DFT results

| formula | space group | observed | functional | result |
|---|---|---|---|---|
| MnFe₃Al₂ | Cmmm | - | DFT-r2SCAN | modulus of rigidity (G) 67.1 GPa; Young's modulus 172 GPa; ν 0.28; mass per unit volume 6.04 g cm⁻³; bulk modulus −V(∂P/∂V) 130 GPa; universal anisotropy 4.0 |
| ZnIn2SnO6 | R3 | - | r2SCAN+rVV10 | modulus of rigidity (G) 64 GPa; Young's modulus 171 GPa |
| Ag₂CdGeTe₄ | P4̄2m | - | r2SCAN+rVV10 | modulus of rigidity (G) 12 GPa; Young's modulus 33 GPa |
| Y₂Pd₄CuGa₃ | P4̄m2 | - | DFT-r2SCAN | modulus of rigidity (G) 25.0 GPa; Young's modulus 70.2 GPa; ν 0.40; mass per unit volume 8.12 g cm⁻³; bulk modulus −V(∂P/∂V) 120 GPa; universal anisotropy 1.8 |
| Rb₄Ge(P₂S₆)₂ | C2/c | Rb4Ge(P2S6)2 (monoclinic): density 2.669 g/cm³ (calculated from X-ray cell) | r2SCAN+rVV10 | modulus of rigidity (G) 7.3 GPa; Young's modulus 18.8 GPa; ν 0.29; mass per unit volume 2.72 g cm⁻³; bulk modulus −V(∂P/∂V) 14.2 GPa; universal anisotropy 0.92 |
| Zr₃RhC | Cmcm | - | DFT-r2SCAN | modulus of rigidity (G) 58.0 GPa; Young's modulus 155 GPa; ν 0.34; mass per unit volume 7.44 g cm⁻³; bulk modulus −V(∂P/∂V) 157 GPa; universal anisotropy 0.53 |
| Sc₂ZrFe | Cmcm | - | DFT-r2SCAN | modulus of rigidity (G) 34.3 GPa; Young's modulus 89.2 GPa; ν 0.30; mass per unit volume 4.79 g cm⁻³; bulk modulus −V(∂P/∂V) 74.6 GPa; universal anisotropy 0.25 |
| C₂₂H₂₃ClN₂O₃ | P1 | - | r2SCAN+rVV10 | modulus of rigidity (G) 6.5 GPa; Young's modulus 16.7 GPa; ν 0.28; mass per unit volume 1.48 g cm⁻³; bulk modulus −V(∂P/∂V) 12.2 GPa; universal anisotropy 2.9 |
| B19 TiAu | Pmma | - | DFT-r2SCAN | modulus of rigidity (G) 54 GPa |
| Mg₃MnIr₂ | Fd3̄m | - | DFT-r2SCAN | modulus of rigidity (G) 63.6 GPa; Young's modulus 159 GPa; ν 0.25; mass per unit volume 8.37 g cm⁻³; bulk modulus −V(∂P/∂V) 105 GPa; universal anisotropy 0.01 |
| Er₂CuS | Cmcm | - | DFT-r2SCAN | modulus of rigidity (G) 44 GPa; Young's modulus 113 GPa |
| V₃Cr₈Al | P3m1 | - | DFT-r2SCAN | modulus of rigidity (G) 84.2 GPa; Young's modulus 225 GPa; ν 0.34; mass per unit volume 6.66 g cm⁻³; bulk modulus −V(∂P/∂V) 231 GPa; universal anisotropy 0.14 |